First-principles data

Task: estimate the DFT (r2SCAN) result for Ba2Sb2O5 (P21/c).
Answer: electron m* at 3° relative to the a–b plane normal 0.41 mₑ, effective mass mn* for electrons 3° away from the a axis 0.78 mₑ and electron effective mass along the b axis 0.93 mₑ

Task: estimate the DFT (r2SCAN) result for α-Cs2MoO4 (Pnma).
Answer: electron effective mass along a 3.4 mₑ, c-axis electron effective mass 9.6 mₑ and electron effective mass along the b axis 22 mₑ

Task: estimate the r²SCAN+rVV10 result for YGaI₄ (C2/m, #12).
Answer: electron effective mass along the b axis 0.35 mₑ and electron m* at 19° relative to the a–b plane normal 36 mₑ

Task: estimate the DFT (r2SCAN) result for GdCoH3 (Cmcm).
Answer: electron effective mass along a 0.50 mₑ, electron effective mass along the b axis 0.51 mₑ and c-axis electron effective mass 1.1 mₑ

Task: estimate the r²SCAN+rVV10 result for TlTbP₂Se₆ (P2₁, #4).
Answer: effective mass mn* for electrons 19° away from the a axis 0.98 mₑ, electron effective mass along the b axis 1.5 mₑ and electron m* at 19° relative to the a–b plane normal 2.2 mₑ

Q: What does DFT (r2SCAN) give for Na₂Ba₄Mo₂O₁₁ (Amm2, #38)?
A: The electron effective mass along a is 2.1 mₑ, the c-axis electron effective mass is 2.2 mₑ and the electron effective mass along the b axis is 2.8 mₑ.

Task: estimate the r²SCAN+U+rVV10 result for ordered K₁.₅Na₀.₅CoCl₄ (P3̄m1, #164).
Answer: effective mass of electrons in the (001) plane 38 mₑ and c-axis electron effective mass 16 mₑ

Q: What does DFT (r2SCAN) give for Na2LiAg3Cl6 (C2/m)?
A: The electron m* at 9° relative to the a–b plane normal is 0.38 mₑ, the electron effective mass along the b axis is 0.39 mₑ and the effective mass mn* for electrons 9° away from the a axis is 0.40 mₑ.

Q: What does DFT (r2SCAN) give for NaBaPaO₄ (Imma, #74)?
A: The electron effective mass along the b axis is 3.1 mₑ, the electron effective mass along a is 3.4 mₑ and the c-axis electron effective mass is 6.3 mₑ.

Task: estimate the r²SCAN+rVV10 result for GaHTe (Cm, #8).
Answer: electron effective mass along the b axis 0.24 mₑ, electron effective mass along a 0.31 mₑ and c-axis electron effective mass 2.6 mₑ

Q: What does r²SCAN+U+rVV10 give for MnCl₂·4H₂O (P2₁/c, #14)?
A: The electron m* at 6° relative to the a–b plane normal is 0.42 mₑ, the effective mass mn* for electrons 6° away from the a axis is 0.43 mₑ and the electron effective mass along the b axis is 0.44 mₑ.

Task: estimate the DFT (r2SCAN) result for Tl₃SrZn₂F₉ (P3̄m1, #164).
Answer: effective mass of electrons in the (001) plane 0.52 mₑ and c-axis electron effective mass 0.50 mₑ